DFT results

Task: estimate the r²SCAN+rVV10 result for Cu(O$_2$)F$_3$ (P2/m, no. 10).
Answer: elastic constant (C46) 1.3 GPa

Q: What does HSE06 give for HfNi$_6$Si$_4$ (P$\bar{6}$m2, no. 187)?
A: The calculated band gap is 0.00 eV.

Q: What does r2SCAN give for Ba$_3$Cr$_2$S$_6$ (R$\bar{3}$c, no. 167)?
A: The nearest neighbours (Cr–S) is 2.44 Å and the nearest neighbours (Ba–S) is 3.18 Å.

Q: What does HSE06 give for Y6TcO12 (R-3)?
A: The calculated band gap is 1.64 eV.

Q: What does PBEsol on HSE06 bands + spin-orbit coupling give for TiAuIn (F$\bar{4}$3m, no. 216) (remark: doubtful)?
A: The hole mobility at 300 K (mean over directions) is 51.51 cm²/(V s).

Task: estimate the r²SCAN+U+rVV10 result for RbFe$_2$Br$_8$ (C2/m, no. 12).
Answer: energy of formation -0.77 eV per atom

Task: estimate the r2SCAN result for Mg$_2$AgZn$_{16}$ (R3m, no. 160).
Answer: shear modulus 23.1 GPa, Young's modulus 63.4 GPa, Poisson ratio 0.38, density 6.84 g/cm³, hydrostatic bulk modulus 84.6 GPa and universal anisotropy index 0.81

Task: estimate the r²SCAN with HSE06 band edges result for $\mathrm{Va_{Ru}}$ in pyrite-type RuTe$_2$ (remark: further charges may be stable).
Answer: emission width at 300 K (hole capture at charge +1) 0.19 eV